{"formula": "CaGa4O7", "sg": "Pmn21", "xc": "r2SCAN", "remark": "signs depend on the cell's orientation", "electrooptic constant r23 [pm/V]": -5.05, "electrooptic constant r13 [pm/V]": 2.61, "electrooptic constant r33 [pm/V]": -1.36, "electrooptic constant r51 [pm/V]": 1.17, "electrooptic constant r42 [pm/V]": -0.46}
{"formula": "Zn7CdSe8", "sg": "F-43m, #216", "xc": "r2SCAN", "remark": "signs depend on the cell's orientation", "electrooptic constant r41 [pm/V]": 2.66}
{"formula": "C8H4O4Sn", "sg": "C2, #5", "xc": "r2SCAN and r2SCAN+rVV10", "remark": "signs depend on the cell's orientation", "electrooptic constant r22 [pm/V]": -0.50, "electrooptic constant r63 [pm/V]": -0.44}
{"formula": "SnAu2BaSe3S", "sg": "P1, #1", "xc": "r2SCAN and r2SCAN+rVV10", "remark": "signs depend on the cell's orientation", "electrooptic constant r23 [pm/V]": 1.58, "electrooptic constant r53 [pm/V]": 1.48, "electrooptic constant r21 [pm/V]": 1.26, "electrooptic constant r62 [pm/V]": 1.25, "electrooptic constant r52 [pm/V]": -1.17, "electrooptic constant r61 [pm/V]": 0.86}